Computed values

formula & space group & system & theory & remark & HSE06 migration barrier of interstitial Cu along the lowest-energy path [eV] \\
\hline
orthorhombic MgGa$_{2}$GeN$_{4}$ & Pmn2$_{1}$ & ion: Cu, by: interstitial, directions: 1 & HSE06 (on a learned potential's structures, which DFT didn't relax again where its forces were small, with any size correction from that potential's own relaxations, and in HSE06's lattice) & - & 0.288 \\
orthorhombic MgVO$_{3}$ & Cmcm & - & HSE06 (on a learned potential's structures, which DFT didn't relax again where its forces were small, with any size correction from that potential's own relaxations, and in HSE06's lattice) & here with no correction for the supercell's size & 0.164 \\
cavoite (CaV$_{3}$O$_{7}$) & - & - & a search for hops corrected in HSE06 (with a learned potential, which alone relaxed some or all structures) & - & 0.48 \\